First-principles data

crystal, symmetry, case, theory, cleavage energy [J/m2]
HgPSe₃, C2/c, "sheet, layer count 1", PBE+D3(BJ), 0.34